Computed values

Q: What does r²SCAN give for tetragonal In4 Sc5 Zn1 (space group P4/mmm)?
A: The energy above hull is 11 meV/atom, the cohesive energy is 3.64 eV/atom, the states at Fermi level is 0.50 per eV per atom, the unenhanced Sommerfeld coefficient is 11.8 mJ/(mol K²) and the density is 5.77 g/cm³.

Q: What does r²SCAN give for triclinic Bi4 O11 Ru2 (space group P-1)?
A: The isochoric heat capacity (50 K) is 78 J/(mol K), the isochoric heat capacity (100 K) is 168 J/(mol K), the isochoric heat capacity (200 K) is 287 J/(mol K), the isochoric heat capacity (298 K) is 345 J/(mol K), the isochoric heat capacity (600 K) is 401 J/(mol K) and the isochoric heat capacity (1000 K) is 415 J/(mol K).